1. trigonal PaSc$_{2}$Os$_{3}$ (P$\bar{3}$m1): DFT (r2SCAN) σ$_{abs}$/V for a small spherical nanoparticle in water at λ = 400–700 nm 9.5 μm²/μm³, σ$_{abs}$/V for a small spherical nanoparticle in water at λ = 700–1350 nm 4.2 μm²/μm³
2. orthorhombic Na$_{4}$PbCl$_{6}$ (Cmcm): DFT (r2SCAN) number of 6s electrons per lead atom in filled states 2.0, occupied Pb 6s band centre relative to the VBM -5.69 eV, number of 6p electrons per lead atom in filled states 1.2, number of 3p electrons per chlorine atom in filled states 5.7, occupied Cl 3p band centre relative to the VBM -1.14 eV
3. (0 1 0) orthorhombic Ca$_{2}$CdSb$_{2}$ surface (Cmc2$_{1}$), film 8.6 angstroms in thickness: DFT (r2SCAN) calculated minimum direct band gap 0.745 eV
4. a-Se$_{53}$Ge$_{31}$Te$_{16}$: r²SCAN+rVV10 (remark: a learned potential made the glass) ε$_{∞}$ 8.09, static relative permittivity 14.4
5. rhombohedral RbBiCo$_{2}$Cl$_{8}$ (R$\bar{3}$): r²SCAN+U+rVV10 average Rb Bader charge 0.90 e, average Bi Bader charge 1.78 e, average Co Bader charge 1.22 e, average Cl Bader charge -0.64 e
6. hexagonal Y$_{3}$Hf$_{3}$Rh$_{9}$Si$_{2}$ (P$\bar{6}$2m): DFT (r2SCAN) yttrium electric field gradient (V$_{zz}$) 2.64 ×10²¹ V/m², asymmetry parameter η of the Y EFG tensor 0.56, hafnium electric field gradient (V$_{zz}$) -8.45 ×10²¹ V/m², asymmetry parameter η of the Hf EFG tensor 0.78, absolute value of the nuclear quadrupole coupling constant of hafnium 689 MHz, highest ν$_{NQR}$(Hf) 138 MHz
7. tetragonal MgAl$_{4}$ (I4/m): r²SCAN+D4 DOS near E$_{F}$ (about ±0.2 eV) 0.392 states/eV per atom
8. CaMgNiH4 (P213): DFT (r2SCAN) F$_{vib}$ including zero-point energy at 50 K 121 meV atom⁻¹, F$_{vib}$ including zero-point energy at 100 K 119 meV atom⁻¹, F$_{vib}$ including zero-point energy at 200 K 112 meV atom⁻¹, F$_{vib}$ including zero-point energy at 298 K 99 meV atom⁻¹, F$_{vib}$ including zero-point energy at 600 K 32 meV atom⁻¹, F$_{vib}$ including zero-point energy at 1000 K -104 meV atom⁻¹
9. trigonal Cd$_{3}$Zn$_{3}$S$_{2}$Te$_{4}$ (P3m1): Stillinger-Weber (force field) atomic volume 27.8 Å³/atom
10. monoclinic Li$_{4}$MnGeO$_{6}$ (C2): r²SCAN+U incompressibility 126 GPa
11. tetragonal Cs$_{3}$Tl$_{2}$Br$_{7}$ (I4/mmm): r²SCAN+rVV10 thallium electric field gradient (V$_{zz}$) 0.60 ×10²¹ V/m², asymmetry parameter η of the Tl EFG tensor 0.00
12. Sr2AgO2F (R-3m): DFT (r2SCAN) nearest-neighbour bond length d(Ag–O) 2.04 Å, nearest-neighbour bond length d(Sr–O) 2.36 Å, nearest-neighbour bond length d(Sr–F) 2.77 Å
13. tetragonal TlBi$_{4}$F$_{13}$ (I$\bar{4}$): r²SCAN shifted to the HSE06 gap long-wavelength limit of the optical refractive index n$_{∞}$ 1.82, optical permittivity ε$_{opt}$ 3.31, 589 nm refractive index 1.85, optical anisotropy Δn in the long-wavelength limit 0.002, Δn(589 nm) 0.002, Abbe number (ν$_{d}$) 38
14. SrN$_{2}$O$_{6}$ (100) (Pa$\bar{3}$)/Sm$_{2}$O$_{2}$S (01$\bar{1}$1) (P$\bar{3}$m1): r²SCAN+rVV10 work of separation per unit area 0.49 J/m^2, shortest nearest-neighbour distance across the interface 2.49 Å, interface dipole 0.67 eV
15. monoclinic SrPb$_{2}$Br$_{6}$ (C2/m): r²SCAN+rVV10 hole effective mass at 5 degrees from the crystallographic c direction 1.8 m0, effective mass of holes in the b direction 3.8 m0, effective mass of holes at 5° to the bc-plane normal 4.0 m0
16. MgFeO(BO$_{3}$) warwickite: r²SCAN+U shear elastic modulus 76 GPa, elastic modulus (E) 196 GPa